Calculated properties

* ordered Sn₀.₅Ge₀.₅O₂ (Cmmm, No. 65), at 300 kelvin: r2SCAN lattice component of thermal conductivity (κl) 33 W/m·K, lattice thermal conductivity κl in the absence of isotopic disorder 35 W/m·K, lattice thermal conductivity at a grain size of 100 nm 18 W/m·K, lattice thermal diffusivity (D_lat) 12 mm²/s, isochoric heat capacity Cv 2.78 MJ/(m³ K), heat-capacity-weighted anharmonic linewidth (% of frequency) 1.1
* La₂Sb₃Sc (C2/m, No. 12): r²SCAN+rVV10 EFG tensor eigenvalue Vzz for Sc 0.16 ×10²¹ V/m², Sc-site field-gradient asymmetry parameter 0.42, absolute value of eQV_zz/h at the scandium nucleus 0.859 MHz, highest zero-field quadrupole resonance frequency of the Sc nuclei 0.181 MHz